First-principles data

Calculations on PrCoO3 in P63mc with DFT-PBE yield a unit cell volume (Z = 2) of 119.4 Å³. With DFT-PBEsol, we obtain for Pb2HfTiO6 in R3m a unit-cell volume (hexagonal axes, 30 atoms) of 393.2 Å³ and a volume per atom of 13.11 Å³. With AM05, we obtain for ZrWTi2Si4 in Pm a volume of the conventional unit cell of 119.5 Å³, a number of atoms in the cell of 8 and a volume per atom of 14.94 Å³. With SevenNet-l3i5 (machine-learned potential), we obtain for Pb5Sn2Se2Te5 in R3m a volume of the unit cell (hexagonal axes) of 1389 Å³, a number of atoms in the cell of 42 and a volume per atom of 33.08 Å³. With DFT-HSE06, we obtain for AgAu2Sn in Cmc21 a unit cell volume (Z = 4) of 316.5 Å³. Calculations on cubic NaO4Cl with DFT-PBEsol yield a unit cell volume (24 atoms) of 387.7 Å³. Calculations on wurtzite SiC with DFT-r2SCAN yield a unit-cell volume (Z = 2) of 41.36 Å³. With r²SCANh, we obtain for Na4CoO4 in P-421c a cell volume of 229.1 Å³ and a number of atoms in the cell of 18. Calculations on europium orthochromite (EuCrO3) with DFT-PBEsol (remark: not the ground state) yield a volume of the unit cell (20 atoms) of 218.8 Å³ and a volume per atom of 10.94 Å³. With rVV10, we obtain for C6H10Cl4N4Pd in P-1 a unit cell volume of 309.2 Å³ and a number of formula units Z of 1. Calculations on WC-type MoN in P-6m2 with DFT-PBE yield a unit cell volume of 20.39 Å³ and a number of atoms in the cell of 2. With SOGGA, we obtain for Au6Ag in P4/mmm a conventional cell volume (7 atoms) of 125.7 Å³. With PET-OMat-S (machine-learned potential), we obtain for CdGaBiSe in R3m a unit cell volume (hexagonal axes) of 383.8 Å³ and a number of formula units Z of 3. With DFT-PBE, we obtain for Zr3Ru2Pd in Cmmm a volume of the unit cell of 215.0 Å³, a number of formula units Z of 2 and a volume per atom of 17.92 Å³. With MACE-MPA-0 (machine-learned potential), we obtain for AgBO2 in C2/c a cell volume V (16 atoms) of 206.7 Å³. With PBE+U, we obtain for Cs2LiFeF6 in P-3m1 a unit-cell volume of 183.1 Å³, a number of formula units Z of 1 and a volume per atom of 18.31 Å³. Calculations on rock-salt TaC in Fm-3m with optB86b-vdW yield a unit cell volume (Z = 4) of 88.80 Å³ and a volume per atom of 11.10 Å³. With r²SCAN+rVV10, we obtain for Ge2TeSeS5 in Cm a conventional cell volume of 396.5 Å³, a number of atoms in the cell of 18 and a volume per atom of 22.03 Å³. Calculations on LiBaAs in P63/mmc with DFT-r2SCAN yield a unit-cell volume of 164.1 Å³, a number of formula units Z of 2 and a volume per atom of 27.35 Å³. Calculations on Hg4Te3Se in P-43m with revPBE+D3(BJ) yield a unit cell volume of 268.1 Å³ and a number of formula units Z of 1. With SevenNet-0 (machine-learned potential), we obtain for MgZn3Cd2O6 in Cm a unit cell volume of 330.3 Å³ and a number of formula units Z of 2. With vdW-DF3-opt1, we obtain for ZnTl2SnAs4 in I-42m a cell volume V of 439.8 Å³, a number of atoms in the cell of 16 and a volume per atom of 27.49 Å³. Calculations on PtAl3 in R-3m with DFT-HSE06 yield a cell volume (hexagonal axes) of 188.8 Å³ and a number of formula units Z of 3. Calculations on V3PdSb3 in P63/mmc with r²SCAN+rVV10 yield a unit cell volume of 265.6 Å³ and a number of atoms in the cell of 14. With rVV10, we obtain for rock-salt NaH a conventional cell volume (8 atoms) of 109.4 Å³ and a volume per atom of 13.67 Å³. Calculations on Hg3ZnTe4 in R3m with PET-OMAD-S+D3(BJ) (machine-learned potential) yield a cell volume V (hexagonal axes) of 760.6 Å³, a number of formula units Z of 3 and a volume per atom of 31.69 Å³. Calculations on Rb4AuHBr2 in P2/m with r²SCAN+rVV10 yield a cell volume V of 300.1 Å³ and a number of formula units Z of 1. Calculations on AgBiI4 in P2/m with DFT-HSE06 yield a volume of the unit cell (Z = 1) of 254.6 Å³. With DFT-r2SCAN, we obtain for Cu2BeZn in P4/mmm a volume of the unit cell of 87.92 Å³ and a number of atoms in the cell of 8. Calculations on L10 MnPd in P4/mmm with AM05 (remark: not the ground state) yield a cell volume V of 28.78 Å³, a number of formula units Z of 1 and a volume per atom of 14.39 Å³. With DFT-r2SCAN, we obtain for ScNbN2 in P63/mmc a cell volume of 86.40 Å³ and a number of formula units Z of 2. With DFT-r2SCAN, we obtain for Cu2ScInS4 in I-42m a unit cell volume of 336.6 Å³ and a number of formula units Z of 2.